Simulation summary

compound  symmetry  functional  reflectance (450 nm) [%]  reflectance (550 nm) [%]  reflectance (633 nm) [%]  reflectance (650 nm) [%]
LaPd2P  Cmcm, orthorhombic  r2SCAN meta-GGA  41  39  41  43